Task: estimate the BEEF-vdW result for Al4 Cu1 Rh1 in #12.
Answer: volume of the unit cell 173.9 Å³, number of atoms in the cell 12 and volume per atom 14.49 Å³

Q: What does MS0 give for Au1 Cu1 Y2 in #225?
A: The unit cell volume (Z = 4) is 349.8 Å³.

Task: estimate the HSE result for Ni3 W4 in #191.
Answer: unit cell volume (7 atoms) 93.20 Å³

Q: What does rVV10 give for Mo1 S7 Se3 W4 in #8?
A: The conventional cell volume is 585.4 Å³ and the number of formula units Z is 2.

Task: estimate the r²SCAN result for O8 Rb1 Tc4 in #87.
Answer: cell volume V (Z = 2) 325.0 Å³

Q: What does GGA-PBEsol give for CaFeCoC2 in I-4m2?
A: The cell volume (10 atoms) is 112.7 Å³.

Task: estimate the r²SCAN result for Al1 Cu4 in #198.
Answer: unit cell volume 243.8 Å³, number of atoms in the cell 20 and volume per atom 12.19 Å³

Q: What does r²SCAN give for 2H-zinc(II) sulfide?
A: The volume of the conventional unit cell (Z = 2) is 78.28 Å³ and the volume per atom is 19.57 Å³.

Task: estimate the r²SCAN result for Co1 Ir1 Si4 in #123.
Answer: cell volume (Z = 1) 82.74 Å³

Task: estimate the DFT-LDA result for Mg2 S1 Te1 in #26.
Answer: conventional cell volume 213.6 Å³, number of formula units Z 2 and volume per atom 26.70 Å³

Q: What does r²SCAN give for La2RuGa10 in I4/mmm?
A: The unit cell volume (26 atoms) is 506.0 Å³ and the volume per atom is 19.46 Å³.

Task: estimate the DFT-LDA result for ScPdAu4 in C2/m.
Answer: unit-cell volume 196.8 Å³, number of formula units Z 2 and volume per atom 16.40 Å³

Task: estimate the r²SCAN result for Hg3 Li2 Ti1 in #123.
Answer: cell volume V (6 atoms) 106.6 Å³ and volume per atom 17.77 Å³

Q: What does PET-OMat-S+D3(BJ) (machine-learned potential) give for In2 N1 P1 in #31?
A: The unit cell volume (8 atoms) is 160.5 Å³.

Q: What does r²SCAN give for C1 Ir1 Sr2 in #122?
A: The unit cell volume is 452.6 Å³, the number of formula units Z is 4 and the volume per atom is 28.29 Å³.

Q: What does rVV10 give for Bi2SbGaS6 in R3m?
A: The unit cell volume (hexagonal axes) is 736.4 Å³, the number of formula units Z is 3 and the volume per atom is 24.55 Å³.

Q: What does HSEsol give for Ti3Fe2Zn in P4/mmm?
A: The cell volume (6 atoms) is 78.52 Å³.

Q: What does PET-OMAD-S (machine-learned potential) give for Ag2 Ge1 S3 in #9?
A: The unit cell volume (Z = 4) is 516.0 Å³.

Q: What does GGA-PBEsol give for Pb3 S1 Te2 in #12?
A: The unit cell volume is 367.4 Å³ and the number of atoms in the cell is 12.

Task: estimate the r²SCAN result for Ga7AlN8 in Cm.
Answer: unit cell volume (32 atoms) 360.0 Å³

Q: What does HSE06+D3 give for As4 Cd1 Ga4 S1 in #160?
A: The unit cell volume (hexagonal axes, 30 atoms) is 674.7 Å³.

Task: estimate the DFT-LDA result for Ge1 Si3 in #160.
Answer: unit cell volume (hexagonal axes) 245.4 Å³ and number of formula units Z 3

Q: What does r²SCAN give for Ge1 Rh3 Ta1 in #65?
A: The unit cell volume (20 atoms) is 292.6 Å³ and the volume per atom is 14.63 Å³.

Q: What does RPBE give for Cl2 K1 Na1 in #166?
A: The volume of the unit cell (hexagonal axes) is 358.5 Å³ and the number of formula units Z is 3.